| Crystal | Symmetry | Method | Compression modulus [GPa] |
|---|---|---|---|
| Y3Ni2Ge4 | C2/m | r2SCAN meta-GGA | 99 |
| VS$_2$ (vanadium sulfide) | P6$_3$mc | r2SCAN+rVV10 | 48 |
| intermetallic Mg$_3$Au$_2$Zn$_2$ | Cmmm | r2SCAN meta-GGA | 81 |
| ZrNbGe2Sb2 | P4mm | DFT (PBEsol) | 122 |